Computed values

crystal  symmetry  functional  result
trigonal Ti3IrCo2  P-3m1, No. 164  GGA-PBEsol  unit cell volume 161.2 Å³; number of formula units Z 2
orthorhombic Mg2ZnGa5  Cmmm, No. 65  PET-MAD-S 1.6 (machine-learned potential)  conventional cell volume (Z = 2) 282.3 Å³
trigonal InAlP2  P3m1, No. 156  PET-OMAD-S (machine-learned potential)  conventional cell volume 91.34 Å³; number of formula units Z 1; volume per atom 22.83 Å³
monoclinic Ba3Al6Si2O16  C2, No. 5  GGA-PBEsol  unit cell volume 804.6 Å³; number of formula units Z 2
orthorhombic SrHfO3  Cmcm, No. 63  MACE-MPA-0 (machine-learned potential)  unit-cell volume (Z = 8) 557.1 Å³
β-MgMoO4  C2/m, No. 12  r2SCAN0  cell volume V (Z = 8) 630.2 Å³
rhombohedral AcCoNi2  R-3m, No. 166  GGA-PBEsol  volume of the unit cell (hexagonal axes) 212.8 Å³; number of atoms in the cell 12; volume per atom 17.73 Å³
CrMoN2  Pmm2  GGA-PBEsol  unit cell volume 35.68 Å³; number of atoms in the cell 4; volume per atom 8.920 Å³
orthorhombic ordered NiGe0.5Si0.5  Pmc2_1, No. 26  GGA-PBE  volume of the conventional unit cell (8 atoms) 104.0 Å³; volume per atom 13.01 Å³
rhombohedral IrCo3Ni3  R3m, No. 160  GGA-PBEsol  cell volume (hexagonal axes, Z = 3) 234.9 Å³
hexagonal GeZnSeTe  P-6m2, No. 187  DFT-LDA  volume of the unit cell (8 atoms) 223.1 Å³
monoclinic ZrGe2Si3N8  Pm, No. 6  GGA-PBEsol  volume of the conventional unit cell 169.9 Å³; number of atoms in the cell 14
tetragonal Be4B  I4/m, No. 87  r²SCAN  cell volume V (10 atoms) 75.00 Å³
hexagonal BaPdSi  P-6m2, No. 187  r2SCAN+rVV10  volume of the conventional unit cell 76.80 Å³; number of formula units Z 1
SrNiPdBi2  P21/m  r²SCAN  volume of the conventional unit cell (Z = 2) 238.7 Å³
monoclinic HfSe2  P2_1/c, No. 14  GGA-PBE  cell volume V (Z = 4) 284.4 Å³; volume per atom 23.70 Å³
Ni2MoO6  Pbcn  r2SCAN+U  volume of the unit cell 354.2 Å³; number of atoms in the cell 36
cubic Sc6Al2CO  Fm-3m, No. 225  SCAN  volume of the unit cell (40 atoms) 697.6 Å³
Cd4S3Te  Amm2  PET-OMat-S (machine-learned potential)  unit cell volume (16 atoms) 456.9 Å³
hexagonal NaTe  P6_3/mmc, No. 194  r²SCAN  volume of the unit cell 129.2 Å³; number of atoms in the cell 4; volume per atom 32.29 Å³
SrCa2Al  P4/mmm  GGA-PBEsol  unit cell volume (Z = 1) 140.3 Å³; volume per atom 35.06 Å³
MnBi2Te4  R-3m  MACE-MPA-0+D3(BJ) (machine-learned potential)  volume of the unit cell (hexagonal axes, Z = 3) 640.9 Å³; volume per atom 30.52 Å³
cubic Y3Ga  Pm-3m, No. 221  GGA-PBEsol  volume of the conventional unit cell 101.3 Å³; number of atoms in the cell 4
monoclinic Hf2TiS4Se2  Cm, No. 8  r2SCAN+D3(BJ)  conventional cell volume 401.2 Å³; number of formula units Z 2
rhombohedral AcOH  R-3m, No. 166  GGA-PBEsol  cell volume V (hexagonal axes, 18 atoms) 309.2 Å³
trigonal Hf2TiO6  P-3m1, No. 164  rVV10  unit cell volume 120.9 Å³; number of formula units Z 1
monoclinic Tl2Sn2S5  C2/c, No. 15  r2SCAN+rVV10  cell volume (Z = 4) 934.6 Å³
orthorhombic Nb2CN  Pmm2, No. 25  DFT-LDA  cell volume V 43.94 Å³; number of formula units Z 1; volume per atom 10.98 Å³
ReWSe3Te  P3m1  BEEF-vdW  cell volume (6 atoms) 137.7 Å³; volume per atom 22.95 Å³
tetragonal MgZr3Zn4  I4/mmm, No. 139  r²SCAN  cell volume 286.1 Å³; number of atoms in the cell 16
orthorhombic CaCu2MnTc4O12  Immm, No. 71  r2SCAN+U+rVV10  conventional cell volume 425.6 Å³; number of formula units Z 2
Mg3Hf2ZrNi6  Immm  HISS  conventional cell volume (Z = 2) 352.8 Å³